DFT results

Calculations on Tl2IrBr2Cl4 in C2/m with r²SCAN yield a T_Curie of 152 K, a magnetic transition temperature (MFA) of 191 K, a Curie–Weiss θ of 191 K and a bandwidth of the spin-wave dispersion of 141 meV.
Calculations on CsRb2PdF5 in P4/mbm with r²SCAN + spin-orbit coupling yield a valence-band spin splitting of 0.00 meV, an α (VB spin splitting) of 0.00 eV Å, a conduction band spin-splitting energy of 0.00 meV and a k-linear conduction-band spin-splitting coefficient of 0.00 eV Å.